compound & symmetry & theory & remark & result \\
\hline
GaB4P4Sb & I-4 & MS0 & - & conventional cell volume (Z = 2) 283.7 Å³ \\
Au7Cu & Fm-3m & EAM (force field) & - & conventional cell volume (Z = 4) 524.0 Å³; volume per atom 16.38 Å³ \\
ordered CsTa0.5Nb0.5O3 & P4/mmm & DFT (PBEsol) & - & conventional cell volume (10 atoms) 137.7 Å³ \\
Rb2K4Co2O5 & P42/mnm & r2SCAN+rVV10 & - & conventional cell volume (26 atoms) 511.4 Å³; volume per atom 19.67 Å³ \\
NaGe3P3 & Pmc21 & DFT (r2SCAN) & - & conventional cell volume 318.8 Å³; number of formula units Z 2; volume per atom 22.77 Å³ \\
rock-salt RbCl & Fm-3m & r2SCAN+D4 & - & conventional cell volume 286.2 Å³; number of formula units Z 4 \\
FeNiSi & P63/mmc & DFT (r2SCAN) & doubtful & conventional cell volume (Z = 2) 67.04 Å³ \\
CrMoC & I-4m2 & DFT (PBE) & - & conventional cell volume (Z = 4) 135.4 Å³; volume per atom 11.28 Å³ \\
tantalum(V) oxide & Cmmm & DFT (PBE) & - & conventional cell volume (14 atoms) 197.8 Å³ \\
AgCuHgSnS4 & I-4 & DFT (PBEsol) & - & conventional cell volume 358.4 Å³; number of atoms in the cell 16; volume per atom 22.40 Å³ \\
IrAs3 & Im-3 & r2SCAN+rVV10 & - & conventional cell volume 612.2 Å³; number of atoms in the cell 32 \\
RuIrAg3Al5 & Cm & DFT (r2SCAN) & - & conventional cell volume (20 atoms) 334.7 Å³ \\